SrFeN2 in Cmce / PBEsol+DMFT / electronic specific heat coefficient 12.896 mJ/(mol K²)